1. nickel germanide (NiGe) (#129), (110)-plane biaxial strain: -3%: PBEsol lowest ω_opt(Γ) (< 0 if imaginary) 115.5 cm^-1
2. 2H-YCuO₂ (#194), oxygen vacancy defect, at the allowed chemical potentials that minimize its formation energy: r2SCAN with HSE06 band edges (remark: further charges may be stable) charge-state +2 formation energy (EF at the VB maximum) 1.66 eV, charge-state +1 formation energy (EF at the VB maximum) 2.63 eV, charge-state 0 formation energy (EF at the VB maximum) 3.96 eV
3. amorphous Al2O3, Yb on Al's site, mean over sites, Fermi level at the valence band's top, against fcc Yb and fcc Al: r²SCAN (remark: the same calculation in HSE06 failed its lab check; a learned potential made the glass) defect formation energy E_f in the 0 charge state 0.57 eV, defect formation energy E_f in the -1 charge state 3.99 eV
4. orthorhombic tridymite (silica) (#20), (001)-plane biaxial strain: -1%: PBEsol lowest ω_opt(Γ) (< 0 if imaginary) 40.72 cm^-1
5. strontium hafnate (SrHfO₃) (#127), conduction electrons: r2SCAN + SOC thermoelectric power (TEP) at 600 K with doping of 1e+18 per cubic centimetre -547 μV/K, thermoelectric power (TEP) at 600 K with doping of 1e+19 per cubic centimetre -352 μV/K, thermoelectric power (TEP) at 600 K with doping of 1e+20 per cubic centimetre -181 μV/K, thermoelectric power (TEP) at 600 K with doping of 1e+21 per cubic centimetre -66 μV/K
6. Ba2CuZnMn2F14 (C2/c): r2SCAN+U electron effective mass 17.00 m₀
7. Ba₂Sn₃Bi₂ (#12): r2SCAN+rVV10 elastic constant C46 -0.2 GPa
8. Cu₇Ag (#225): r²SCAN Tc assuming an effective Coulomb repulsion μ* of 0.10 0.00 K, Tc assuming an effective Coulomb repulsion μ* of 0.16 0.00 K
9. potassium fluoroselenite (KSeO₂F) (#11): r²SCAN (remark: has imaginary modes) largest imaginary phonon frequency -32 cm^-1, upper limit of the phonon spectrum 927 cm^-1, highest zone-centre LO frequency 927 cm^-1
10. Sc₅Ga₃ (#193): r2SCAN+rVV10 volume 21 Å³/atom
11. BiInTa₂O₈ (#2): r²SCAN Bi phonon band center 98 cm^-1, In phonon band center 167 cm^-1, Ta phonon band center 177 cm^-1, O phonon band center 430 cm^-1
12. SrCu2Sn2 (C2/m): r²SCAN volume 22 Å³/atom